the Cr-Co-Ir compound Cr₂Co₃Ir₃ (space group Fmmm, no. 69) was studied in PET-OMat-S (machine-learned potential), where its unit cell volume (Z = 4) equals 397.1 Å³ and its volume per atom equals 12.41 Å³. Within r2SCAN, the hafnium tantalum titanium nitride Hf₃Ta₂TiN₆ (space group P3m1, no. 156) is found to have a volume of the unit cell of 130.6 Å³ and a number of formula units Z of 1. Within PET-OMAD-S (machine-learned potential), GeGaSbS₄ (space group I-4m2, no. 119) is found to have a volume of the unit cell of 282.6 Å³ and a number of atoms in the cell of 14. the manganese arsenide Mn₃As₂ (space group C2/m, no. 12) was studied in SevenNet-l3i5 (machine-learned potential), where its volume of the conventional unit cell (Z = 4) equals 283.0 Å³ and its volume per atom equals 14.15 Å³. the cesium platinum chromium sulfide Cs₄Pt₃Cr₃S₈ (space group Cmm2, no. 35) was studied in PBE, where its conventional cell volume equals 1009 Å³, its number of atoms in the cell equals 36 and its volume per atom equals 28.02 Å³. Within PBEsol, α-quartz SiO₂ (space group P3₁21, no. 152) is found to have a cell volume (9 atoms) of 116.1 Å³ and a volume per atom of 12.90 Å³. Sc5GaN6 (space group P-62m) was studied in PBEsol, where its unit cell volume equals 153.4 Å³, its number of atoms in the cell equals 12 and its volume per atom equals 12.78 Å³. Ga4SbAs3 (space group P-43m) was studied in PBEsol, where its unit cell volume (8 atoms) equals 193.0 Å³. Within MACE-MPA-0 (machine-learned potential), the scandium silver oxide ScAgO₂ (space group P3m1, no. 156) is found to have a unit-cell volume of 54.40 Å³ and a number of formula units Z of 1. the Sr-Ir-Cu compound Sr₂IrCu (space group R3m, no. 160) was studied in MACE-MPA-0 (machine-learned potential), where its unit cell volume (hexagonal axes) equals 383.7 Å³ and its number of formula units Z equals 3. cubic GeTe (space group Fm-3m) was studied in PBE, where its cell volume V (8 atoms) equals 215.5 Å³. Within LDA, orthorhombic ZnGeN₂ (space group Pna2₁, no. 33) is found to have a cell volume V (Z = 4) of 178.2 Å³. CaCl2 (space group P42/mnm) was studied in WC, where its cell volume (Z = 2) equals 168.4 Å³. the francium ruthenium fluoride FrRuF₆ (space group R-3m, no. 166) was studied in HSE03, where its unit cell volume (hexagonal axes) equals 491.4 Å³ and its number of atoms in the cell equals 24. Within r2SCAN, HInO₂ (space group Pmn2₁, no. 31) is found to have a unit cell volume of 80.28 Å³ and a number of atoms in the cell of 8. Within optB88-vdW, rhombohedral NiS is found to have a volume of the unit cell (hexagonal axes) of 251.8 Å³, a number of atoms in the cell of 18 and a volume per atom of 13.99 Å³.